DFT results

Q: What does PBE give for cubic LiRuGa2 (Fm-3m, #225)?
A: The cell volume (Z = 4) is 223.4 Å³.

Q: What does r2SCAN give for NiTi3N4 (P21/m)?
A: The unit-cell volume (16 atoms) is 166.4 Å³.

Task: estimate the r2SCAN result for orthorhombic Y3GeN3O2 (Fmm2, #42).
Answer: volume of the conventional unit cell (72 atoms) 906.8 Å³

Task: estimate the vdW-DF-cx result for tetragonal NbNi2Mg (P4/mmm, #123).
Answer: unit cell volume (4 atoms) 58.93 Å³

Task: estimate the BLYP result for cubic PdIn (Pm-3m, #221).
Answer: unit cell volume (2 atoms) 38.96 Å³

Task: estimate the PBEsol result for orthorhombic MnPd5 (Cmmm, #65).
Answer: unit cell volume (12 atoms) 172.6 Å³

Q: What does r2SCAN give for rhombohedral Mg3TiRh4 (R-3m, #166)?
A: The cell volume (hexagonal axes, 24 atoms) is 350.7 Å³.

Task: estimate the r2SCAN result for AgAl (Pnma).
Answer: cell volume 136.8 Å³ and number of formula units Z 4

Q: What does PBEsol give for tetragonal FeIn2S4 (I-4, #82)?
A: The unit cell volume (Z = 2) is 326.2 Å³.

Task: estimate the r2SCAN+rVV10 result for tetragonal InAlBi2 (I-42d, #122).
Answer: unit cell volume (16 atoms) 555.4 Å³

Task: estimate the r2SCANh result for Ba24Ge7MoO40 (I-4m2).
Answer: volume of the unit cell (144 atoms) 2496 Å³

Task: estimate the PBE result for NaScBi2P2 (Pm).
Answer: cell volume 154.2 Å³, number of atoms in the cell 6 and volume per atom 25.70 Å³

Q: What does r2SCAN give for inverse spinel Mg2TiO4 (Imma, #74)?
A: The volume of the conventional unit cell is 299.6 Å³, the number of formula units Z is 4 and the volume per atom is 10.70 Å³.

Task: estimate the PBE result for tetragonal HfNi2Si2 (I4/mmm, #139).
Answer: volume of the conventional unit cell 137.4 Å³ and number of formula units Z 2

Q: What does r2SCAN+D3(BJ) give for CsKTl2O2 (Cm)?
A: The volume of the conventional unit cell is 310.6 Å³ and the number of formula units Z is 2.

Q: What does Stillinger-Weber (force field) give for rhombohedral Zn7S5SeTe (R3m, #160)?
A: The unit cell volume (hexagonal axes) is 912.6 Å³ and the number of atoms in the cell is 42.

Q: What does HSE06 give for tetragonal BaCuSeF (P4/nmm, #129)?
A: The conventional cell volume (8 atoms) is 165.4 Å³.

Task: estimate the PBEsol result for tetragonal SrAg2GeP (I4mm, #107).
Answer: cell volume V 200.2 Å³, number of atoms in the cell 10 and volume per atom 20.02 Å³

Q: What does CHGNet 0.3.0 (machine-learned potential) give for NiAs-type CrSe (P63/mmc) (remark: not the ground state)?
A: The cell volume (4 atoms) is 77.04 Å³ and the volume per atom is 19.26 Å³.

Task: estimate the r2SCAN result for tetragonal MgHfSb (P4/nmm, #129).
Answer: cell volume (Z = 2) 136.3 Å³

Task: estimate the r2SCAN result for monoclinic Ba6S5 (C2/m, #12).
Answer: conventional cell volume (Z = 2) 798.5 Å³

Task: estimate the rev-vdW-DF2 result for WSeTe (P-6m2).
Answer: volume of the unit cell 137.5 Å³ and number of formula units Z 2

Task: estimate the PBEsol result for HfTiSi2O8 (I-4m2).
Answer: conventional cell volume 246.2 Å³ and number of atoms in the cell 24

Task: estimate the PET-OMat-S+D3(BJ) (machine-learned potential) result for Mg3P2 (P-3m1).
Answer: volume of the unit cell 93.63 Å³ and number of formula units Z 1